1. Mg4Ni [Ibam, #72]: DFT-r2SCAN resistivity–mean free path product along the worst axis 21.1 ×10⁻¹⁶ Ω m²
2. CsZnBiBr6 [P312, #149]: HISS calculated electronic band gap 4.6 eV